Simulation summary

| compound | functional | remark | result |
|---|---|---|---|
| Pnma Sr3SiO(100) on F-43m GaAs(110) | r2SCAN+rVV10 with HSE06 band edges | - | valence band lineup (film measured from the substrate) 1.12 eV; conduction band lineup (film measured from the substrate) 0.498 eV |
| orthorhombic LaYO3(110) on top of 6H SiC(0001)B | r2SCAN+rVV10 with HSE06 band edges | - | valence band lineup (film measured from the substrate) -2.61 eV; conduction band lineup (film measured from the substrate) 0.83 eV |
| monoclinic ScAl3N4(010) [wurtzite (11-20)] on top of rhombohedral Al4C3(0001) | r2SCAN+rVV10 with HSE06 band edges | - | valence band lineup (film measured from the substrate) -1.32 eV; conduction band lineup (film measured from the substrate) 1.58 eV |
| rhombohedral RbLaS2(10-14) on top of β-BeO2H2(011) | r2SCAN+rVV10 with HSE06 band edges | - | valence band lineup (film measured from the substrate) 2.73 eV; conduction band lineup (film measured from the substrate) -1.44 eV |
| hexagonal MoTe2(0001) on top of tetragonal ScVO4(100) | r2SCAN+rVV10 with HSE06 band edges | - | valence band lineup (film measured from the substrate) 3.49 eV; conduction band lineup (film measured from the substrate) 0.56 eV |
| orthorhombic Ba2ZnSb2(010) on top of tetragonal Rb2CaH4(001) | r2SCAN+rVV10 with HSE06 band edges | - | valence band lineup (film measured from the substrate) 2.57 eV; conduction band lineup (film measured from the substrate) -1.25 eV |
| rhombohedral CaSnF6(01-12) on top of orthorhombic RuAs2(010) | r2SCAN+rVV10 with HSE06 band edges | - | valence band lineup (film measured from the substrate) -5.43 eV; conduction band lineup (film measured from the substrate) 1.54 eV |
| P-4m2 InGaP2(100) [zincblende (110)] on P-4m2 InGaAs2(112) [zincblende (110)], fit 3 | r2SCAN+rVV10 with dielectric-dependent hybrid r2SCAN band edges | not checked against measurements | valence band lineup (film measured from the substrate) -0.50 eV; conduction band lineup (film measured from the substrate) 0.81 eV |
| P42/mnm MnO2(100) on P-3m1 Mg3Sb2(10-11) | r2SCAN+rVV10 with HSE06 band edges | - | valence band lineup (film measured from the substrate) -1.40 eV; conduction band lineup (film measured from the substrate) -0.14 eV |
| F-43m ZnSe(100) on Pnma BiCuS2(001) | r2SCAN+rVV10 with HSE06 band edges | - | valence band lineup (film measured from the substrate) 0.56 eV; conduction band lineup (film measured from the substrate) 1.70 eV |
| chalcopyrite CuAlTe2(110) on top of orthorhombic BiInO3(010) | r2SCAN+rVV10 with HSE06 band edges | - | valence band lineup (film measured from the substrate) 2.00 eV |
| orthorhombic PdSe2(001) on top of orthorhombic LaOS(201) | r2SCAN+rVV10 with HSE06 band edges | - | valence band lineup (film measured from the substrate) -0.05 eV |
| cubic CuBr(110) on top of cubic AlAs(110) | r2SCAN+rVV10 with HSE06 band edges | not checked against measurements | valence band lineup (film measured from the substrate) -0.35 eV; conduction band lineup (film measured from the substrate) -0.14 eV |
| tetragonal WO3(001) on top of sulvanite-type Cu3VSe4(100) | r2SCAN+rVV10 with HSE06 band edges | - | valence band lineup (film measured from the substrate) -2.52 eV; conduction band lineup (film measured from the substrate) -2.55 eV |
| tetragonal CdZnTe2(100) [zincblende (110)] on top of cubic CdSe(110) | r2SCAN+rVV10 with HSE06 band edges | - | valence band lineup (film measured from the substrate) 0.749 eV; conduction band lineup (film measured from the substrate) 0.888 eV |
| tetragonal KN3(112) on top of hexagonal WSe2(0001) | r2SCAN+rVV10 with HSE06 band edges | - | valence band lineup (film measured from the substrate) -0.490 eV; conduction band lineup (film measured from the substrate) 3.61 eV |